Simulation summary

Formula & Space group & System & Functional & Result \\
\hline
1L PtTe$_2$ on a Ti$_3$C$_2$Cl$_2$ electrode & - & - & r²SCAN+rVV10 & unrelaxed work of separation 0.236 J/m²; spacing 3.60 Å; work function of the contact 4.53 eV; change of vacuum level on adding the sheet 0.108 eV \\
monoclinic PuHCl$_5$ & #15 & - & r²SCAN+rVV10 & magnetisation 0.26 T \\
tetragonal ScTi$_2$GaN & #123 & - & DFT (r2SCAN) & interband ε2 (0.5 eV) 30; interband ε2 (0.75 eV) 23; interband ε2 (1 eV) 21; interband ε2 (1.25 eV) 17; interband ε2 (1.5 eV) 13; interband ε2 (2 eV) 21 \\
cubic Fe$_2$MoAl & #225 & spin polarisation off & DFT (r2SCAN) & formation energy 0.07 eV/atom \\
Cs5BiF2 & Cmcm & - & r²SCAN+rVV10 & energy above hull 54 meV/atom; cohesive energy 2.70 eV/atom; density 4.62 g/cm³; formation energy with spin-orbit coupling -1.674 eV/atom \\
orthorhombic SrTaO$_2$N (strontium tantalum oxynitride) & #40 & - & DFT (r2SCAN) & hole mass (along a) 0.67 m_e; hole mass (along b) 0.98 m_e; hole mass (along c) 34 m_e \\
monoclinic FeCrV$_2$O$_8$ & #12 & - & r²SCAN+U & nearest neighbours (V–O) 1.66 Å; nearest neighbours (Cr–O) 1.91 Å; nearest neighbours (Fe–O) 1.91 Å \\
In(001)/Zr$_2$Se(100) junction & - & - & r²SCAN+rVV10 & work of separation 1.53 J/m²; shortest distance across 2.97 Å; contact potential 0.0744 eV \\